Simulation summary

cubic TlMnCl3
functional: r2SCAN+U
theoretical direct band gap: 4.47 eV

KScF4 (Cmcm, #63)
functional: DFT (r2SCAN)
magnetization M: 0.00 Bohr magnetons per atom

RbAgO2 (Cmcm, #63)
functional: DFT (r2SCAN)
density: 4.42 g/cc
cohesion energy: 3.08 eV per atom

Co5Pd (P-62m)
functional: DFT (r2SCAN)
maximum magnetic moment on an individual atom: 1.98 μ_B
saturation magnetisation μ_0M_s: 1.60 T
magnitude of the spin polarization at the Fermi level: 70 %
ferromagnetic stabilization energy relative to the lowest competing magnetic order: 163 meV per magnetic atom

ScInN2 (R3m, #160)
functional: vdW-DF-cx
directional harmonic mean hole mass ⟨1/m_h*⟩⁻¹: 0.903 mₑ

SrPt (Pnma)
functional: DFT (r2SCAN)
formation energy: -0.86 eV per atom

CdHgS2 (P-4m2)
functional: DFT (PBEsol)
bulk modulus K: 61 GPa

PbBr2 (Fm-3m, #225)
functional: DFT (PBEsol)
lowest q = 0 optical phonon frequency ν_opt (minus sign if imaginary): 56.62 1/cm

ScGaN2 (R-3m, #166)
functional: PET-OMAD-S (machine-learned potential)
isotropic average of the lattice thermal conductivity tensor at 300 K: 10.98 W m⁻¹ K⁻¹
lattice thermal conductivity κ_⊥ (normal to c) at 300 K: 11.58 W m⁻¹ K⁻¹
κ_ph ∥ c at 300 K: 9.765 W m⁻¹ K⁻¹
direction-averaged lattice contribution to the thermal conductivity at 300 K with every element isotopically pure: 11.04 W m⁻¹ K⁻¹

Sr4Fe3ZrO12 (R-3, #148)
functional: r2SCAN+U
volume per atom: 12.1 Å^3/atom

GaAl2SbAs2 (I-4m2, #119)
functional: PET-OMAD-S (machine-learned potential)
lowest q = 0 optical phonon frequency ν_opt (minus sign if imaginary): 66.46 1/cm

NaSrSb (P-62m, #189)
functional: DFT (r2SCAN)
effective mass of electrons: 0.26 mₑ